DFT results

Ca3GaO(100) surface [Pm-3m]
functional: RPBE
RPBE-calculated nitrogen adsorption energy ΔE_N*: -1.12 eV